Calculated properties

LiZr₂S₃ in P3₁, No. 144 by DFT (r2SCAN) → total spin moment 0.00 μB/formula unit
EuGa₂Se₄ in Fddd, No. 70 by vdW-DF-cx → total spin moment 0.00 μB/formula unit
SbBO₃ in P2₁3, No. 198 by DFT (PBE) → total spin moment 0.00 μB/formula unit
CsTa₃S₆ in P6̄2m, No. 189 by r2SCAN+rVV10 → total spin moment 0.36 μB/formula unit
Fe4CoNi in Amm2 by DFT (r2SCAN) (remark: another spin order may be lower) → total spin moment 14.02 μB/formula unit
CoNiIn₂ in P4/mmm, No. 123 by DFT (r2SCAN) (remark: another spin order may be lower) → total spin moment 1.18 μB/formula unit
orthorhombic calcium hafnate by HSEsol → total spin moment 0.00 μB/formula unit
LiCuBeSnS4 in I-4 by hybrid DFT (HSE06) → total spin moment 0.00 μB/formula unit
Zn₁₅IrO₁₂S₄ in Cm, No. 8 by DFT (r2SCAN) (remark: the magnetic order is undecided) → total spin moment 1.00 μB/formula unit
Ni₃FePd₅Co₃ in P31m, No. 157 by WC (remark: another spin order may be lower) → total spin moment 12.09 μB/formula unit
TaMoTe4 in Pm by r2SCAN+rVV10 → total spin moment 0.00 μB/formula unit
CuGa₃₅N₃₆ in P3m1, No. 156 by DFT (r2SCAN) → total spin moment 0.00 μB/formula unit
Tl₂MgSnTe₄ in P4/nbm, No. 125 by r2SCAN+rVV10 → total spin moment 0.00 μB/formula unit
CrMnPd₆ in P4/mmm, No. 123 by GAM (remark: other calculations of this phase find no net moment) → total spin moment 7.87 μB/formula unit
Na2HgO2 in I4/mmm by DFT (r2SCAN) → total spin moment 0.00 μB/formula unit
ZnGa₂O₂ in P2₁/m, No. 11 by r2SCAN+rVV10 → total spin moment 0.00 μB/formula unit